r²SCAN+rVV10 run on trigonal Bi2Pb5S8 (space group P-3m1) finished: principal EFG component Vzz at the Bi site = 3.04 ×10²¹ V/m², electric field gradient asymmetry η at the bismuth nucleus = 0.00, modulus of the bismuth nuclear quadrupole coupling e²Qq/h = 31.0 MHz, frequency of the uppermost Bi NQR line = 5.17 MHz
r²SCAN+rVV10 run on CsH2I3 (space group P-1) finished: principal EFG component Vzz at the Cs site = -3.80 ×10²¹ V/m², electric field gradient asymmetry η at the cesium nucleus = 0.78, modulus of the cesium nuclear quadrupole coupling e²Qq/h = 0.315 MHz, frequency of the uppermost Cs NQR line = 0.063 MHz
r2SCAN run on monoclinic Au5Cu2Pd5 (space group C2/m) finished: principal EFG component Vzz at the Cu site = -0.50 ×10²¹ V/m², electric field gradient asymmetry η at the copper nucleus = 0.08, modulus of the copper nuclear quadrupole coupling e²Qq/h = 2.64 MHz, frequency of the uppermost Cu NQR line = 1.32 MHz
r2SCAN run on rhombohedral La2NaSbO6 (space group R-3) finished: principal EFG component Vzz at the Na site = 0.83 ×10²¹ V/m², electric field gradient asymmetry η at the sodium nucleus = 0.00, modulus of the sodium nuclear quadrupole coupling e²Qq/h = 2.09 MHz, frequency of the uppermost Na NQR line = 1.05 MHz, principal EFG component Vzz at the La site = 17.9 ×10²¹ V/m², electric field gradient asymmetry η at the lanthanum nucleus = 0.00